PbCu₈ (I4/mmm, No. 139) was studied in DFT-PBEsol, where its unit-cell volume equals 233.0 Å³ and its number of formula units Z equals 2. Within DFT (r2SCAN), Gd6C3Cl5 (C2/m) is found to have a unit-cell volume (Z = 2) of 619.9 Å³ and a volume per atom of 22.14 Å³. Rb2Sn2O3 (R-3m) was studied in DFT (r2SCAN), where its unit-cell volume (hexagonal axes) equals 489.3 Å³, its number of formula units Z equals 3 and its volume per atom equals 23.30 Å³. EuSi₆ (Cmcm, No. 63) was studied in DFT (r2SCAN), where its unit-cell volume (28 atoms) equals 527.2 Å³.